Simulation summary

Q: What does DFT-r2SCAN give for Tm6RuO12 [R-3, rhombohedral]?
A: The unit cell volume (hexagonal axes, 57 atoms) is 726.8 Å³ and the volume per atom is 12.75 Å³.